First-principles data

[r2SCAN+rVV10] antiferroelectric PbZrO3(100)/cubic BaO(100) stack: ideal work of separation (W_sep) = 0.886 J/m2, shortest interatomic distance across the interface = 2.01 Å, interface dipole potential = 1.44 eV
[r2SCAN+rVV10] tetragonal TlSe(110)/zircon-type HfSiO4(100) stack: ideal work of separation (W_sep) = 0.361 J/m2, shortest interatomic distance across the interface = 2.71 Å, interface dipole potential = -0.0990 eV